DFT results

Zn4STe3 (I-42m) was studied in AM05, where its mean atomic volume equals 26 Å3/atom.

Mg4Zn3O7 (R3m) (-1.5% biaxial strain in the (11-20) plane) was studied in r2SCAN, where its mean atomic volume equals 9 Å3/atom.